When CuPt₂ in I4/mmm is calculated with r2SCAN, the lowest optical phonon at the zone centre (negative if imaginary) is 93.53 cm⁻¹, the resistivity from phonons at 300 K (in the basal plane) is 9.966 μΩ cm, the resistivity from phonons at 300 K (along c) is 11.93 μΩ cm, the electron-phonon coupling constant λ is 0.387 and the electrons' mean free path at 300 K is 7.680 nm.